First-principles data

1. SmSF (space group P4/nmm): r2SCAN meta-GGA strongest infrared line 206 cm-1, strongest infrared line's intensity 771 km/mol, total infrared intensity 1296 km/mol, highest polar longitudinal frequency 417 cm-1
2. SmNaSe2 (space group R-3m): r2SCAN+rVV10 and r2SCAN strongest infrared line 144 cm-1, strongest infrared line's intensity 552 km/mol, total infrared intensity 959 km/mol, highest polar longitudinal frequency 219 cm-1
3. BaMn2O9P2 (space group C2): r2SCAN+U and HSE06 strongest infrared line 998 cm-1, strongest infrared line's intensity 1423 km/mol, total infrared intensity 9154 km/mol, highest polar longitudinal frequency 1161 cm-1
4. KH3F4 (space group R-3c): r2SCAN meta-GGA strongest infrared line 2813 cm-1, strongest infrared line's intensity 7542 km/mol, total infrared intensity 8993 km/mol, highest polar longitudinal frequency 3011 cm-1